Simulation summary

* Al2InP3 (space group P6322): DFT (LDA) unit cell volume 208.1 Å³, number of atoms in the cell 12, volume per atom 17.34 Å³
* La2Ni9Ge (space group Cmmm): DFT (r2SCAN) unit cell volume 341.3 Å³, number of formula units Z 2
* MnCoTi2O6 (space group R3): PET-OMat-S (machine-learned potential) (remark: not the ground state) unit cell volume (hexagonal axes) 326.8 Å³, number of formula units Z 3, volume per atom 10.89 Å³
* CsCl-type RbBr (space group Pm-3m): DFT-PBE unit cell volume (2 atoms) 74.46 Å³
* Cs4IrO4 (space group C2/m): SevenNet-0 (machine-learned potential) unit cell volume 476.4 Å³, number of atoms in the cell 18
* Sr3Hf3Al16 (space group C2/m): DFT-PBE unit cell volume (Z = 2) 910.1 Å³, volume per atom 20.68 Å³
* Ti2TaNb2O7(PO4)3 (space group P1): DFT (r2SCAN) unit cell volume (54 atoms) 621.0 Å³
* LiSc2OsO6 (space group P21/c): SevenNet-0 (machine-learned potential) unit cell volume 220.5 Å³, number of formula units Z 2
* SrVF6 (space group Fm-3m): r2SCAN+U unit cell volume 617.6 Å³, number of formula units Z 4
* Lu (space group P63/mmc): DFT-PBE unit cell volume 57.72 Å³, number of atoms in the cell 2
* AlPS4 (space group I222): PBE+D3(BJ) unit cell volume (12 atoms) 283.0 Å³, volume per atom 23.58 Å³
* Ca3TiO5 (space group P1): DFT (r2SCAN) unit cell volume (9 atoms) 125.3 Å³
* ScNi4Ga (space group Cmmm): DFT-PBEsol unit cell volume (12 atoms) 154.4 Å³
* ordered CrW0.125Mo0.875F6 (space group R-3): r2SCAN+U unit cell volume (hexagonal axes, 192 atoms) 2471 Å³
* CoTiS2 (space group P-3m1): DFT (r2SCAN) unit cell volume (8 atoms) 126.5 Å³
* delafossite CuInO2 (space group R-3m): PBE+D3 unit cell volume (hexagonal axes) 171.2 Å³, number of atoms in the cell 12
* TiMoGeC3 (space group P3m1): MS-B86bl unit cell volume (12 atoms) 153.2 Å³
* CuHgInTe3 (space group Cm): DFT (LDA) unit cell volume (12 atoms) 368.1 Å³, volume per atom 30.68 Å³
* A15 Nb3Ga: SCAN unit cell volume 136.2 Å³, number of atoms in the cell 8
* LiNbO3-type ZnTiO3: rigid-ion Morse (force field) unit cell volume (hexagonal axes, Z = 6) 303.4 Å³
* 4H-ZnS (space group P63mc): DFT-PBEsol unit cell volume 153.9 Å³, number of atoms in the cell 8
* UN (space group R-3m): r2SCAN+rVV10 unit cell volume (hexagonal axes, 6 atoms) 87.78 Å³
* Ag2In4Ni2BiSb3 (space group C2): BEEF-vdW unit cell volume 557.4 Å³, number of atoms in the cell 24
* ordered CaAuAgSi1.5Ge0.5 (space group C2): hybrid DFT (HSE06) unit cell volume 386.9 Å³, number of atoms in the cell 20
* La2NBr2F (space group Ibam): optB86b-vdW unit cell volume (Z = 4) 521.8 Å³, volume per atom 21.74 Å³
* In2GaAs3 (space group P3m1): SevenNet-0 (machine-learned potential) unit cell volume (6 atoms) 166.3 Å³
* Sc2TeSe (space group P4/mmm): DFT (r2SCAN) unit cell volume 92.64 Å³, number of formula units Z 1
* ZnNi3O4 (space group P63/mmc): r2SCAN+U unit cell volume 150.2 Å³, number of formula units Z 2
* CsRbH2 (space group R3m): DFT (r2SCAN) unit cell volume (hexagonal axes) 351.1 Å³, number of formula units Z 3, volume per atom 29.26 Å³
* Li2CoSnO4 (space group C2): r2SCAN+U unit cell volume (16 atoms) 155.5 Å³, volume per atom 9.720 Å³
* VCoSi (space group R-3m): hybrid DFT (HSE06) unit cell volume (hexagonal axes, 18 atoms) 235.4 Å³, volume per atom 13.08 Å³
* Cs6AuSbTe (space group P-6): r2SCAN+rVV10 unit cell volume (9 atoms) 447.0 Å³